Calculated properties

Formula & Space group & Theory & Result \\
\hline
CuAgGa$_2$Se$_4$ & I$\bar{4}$, tetragonal & DFT-PBEsol & cell volume V (Z = 2) 366.3 Å³; volume per atom 22.89 Å³ \\
In2Al5P7 & R3m & PET-OMAD-S (machine-learned potential) & cell volume V (hexagonal axes, 42 atoms) 915.1 Å³ \\
MnSe & I$\bar{4}$m2, tetragonal & DFT (r2SCAN) & cell volume V 99.72 Å³; number of atoms in the cell 4 \\
SrPuNbO6 & P-31c & DFT (r2SCAN) & unit cell volume 277.2 Å³; number of formula units Z 2; volume per atom 15.40 Å³ \\